DFT results

formula, space group, functional, remark, result
Ba4PbBi2SnO12, #146, r²SCAN, -, cell volume V (hexagonal axes) 946.2 Å³; number of atoms in the cell 60; volume per atom 15.77 Å³
AgIn, #11, GGA-PBEsol, -, conventional cell volume (4 atoms) 81.25 Å³
Y2MgSi2, #127, r²SCAN, -, unit cell volume (10 atoms) 217.7 Å³
VSe, #194, MACE-MPA-0 (machine-learned potential), not the ground state, cell volume V 71.70 Å³; number of atoms in the cell 4
ErCuGe, #194, r²SCAN, -, volume of the conventional unit cell 112.3 Å³; number of formula units Z 2
ordered Ba0.5Ca0.5F2, #166, GGA-PBE, -, "unit-cell volume (hexagonal axes, 36 atoms) 624.5 Å³; volume per atom 17.35 Å³"
SiS2, #14, rVV10, -, unit cell volume (12 atoms) 277.4 Å³; volume per atom 23.12 Å³
Ca2VF8, #12, r2SCAN+U, -, volume of the unit cell (Z = 2) 288.0 Å³
ordered Ga0.25In0.75As0.5P0.25Sb0.25, #8, r2SCAN+rVV10, -, conventional cell volume (16 atoms) 439.6 Å³
Zr8SbSi7O32, I-4, PBE0, -, unit cell volume (Z = 2) 965.8 Å³
alpha-MnMoO4, -, r2SCAN+U, -, unit cell volume 690.2 Å³; number of atoms in the cell 48
GeSi2, P3m1, r²SCAN, -, conventional cell volume 251.0 Å³; number of atoms in the cell 12
V3Te4, P63/m, r²SCAN, -, cell volume 328.9 Å³; number of formula units Z 2; volume per atom 23.49 Å³
Ba4OI6, #186, r2SCAN+rVV10, -, unit cell volume 863.9 Å³; number of atoms in the cell 22; volume per atom 39.27 Å³
CsKTlTaSe4, I222, TPSS, -, volume of the unit cell (Z = 2) 579.2 Å³
Dy3Co8Sn4, #186, GGA-PBE, -, cell volume V (30 atoms) 510.0 Å³
K3Mo2Br9, #176, r2SCAN+rVV10, -, unit cell volume (Z = 2) 840.3 Å³
InGa2PSb2, #8, GGA-PBEsol, -, cell volume 330.5 Å³; number of formula units Z 2; volume per atom 27.54 Å³
PdSnS2, #166, GGA-PBEsol, -, volume of the conventional unit cell (hexagonal axes) 218.1 Å³; number of atoms in the cell 12; volume per atom 18.18 Å³
CoNiSi4, #166, GGA-PBEsol, -, unit cell volume (hexagonal axes) 227.4 Å³; number of atoms in the cell 18; volume per atom 12.64 Å³
Si5C, #44, GGA-PBEsol, -, volume of the unit cell 194.3 Å³; number of atoms in the cell 12; volume per atom 16.19 Å³
BaSnS2, P21/c, DFT-LDA, -, cell volume V (Z = 4) 435.1 Å³
HfTiAg, #129, HSE, -, conventional cell volume (6 atoms) 113.0 Å³
TiMo3Ru4, #187, r²SCAN, -, volume of the conventional unit cell (Z = 1) 117.0 Å³
CoCu3, Pm-3m, GGA-PBE, -, conventional cell volume (Z = 1) 47.02 Å³; volume per atom 11.75 Å³
In3P2As, C2221, GFN1-xTB (tight binding), -, cell volume V 648.6 Å³; number of formula units Z 4
HgSO4, Cmcm, HSE, -, cell volume V (Z = 4) 344.9 Å³
Na3Cu2F5, #139, GGA-PBEsol, -, unit-cell volume (20 atoms) 244.8 Å³; volume per atom 12.24 Å³
NaLuS2, #166, optB88-vdW, -, "unit cell volume (hexagonal axes, Z = 3) 259.2 Å³"
EuHfP2, #166, r²SCAN, -, "volume of the unit cell (hexagonal axes, 12 atoms) 256.2 Å³"
C20H8S2, #14, SevenNet-0+D3(BJ) (machine-learned potential), -, volume of the unit cell (60 atoms) 605.6 Å³
NbZrTi2As2, #63, OFR2, -, volume of the conventional unit cell 401.9 Å³; number of atoms in the cell 24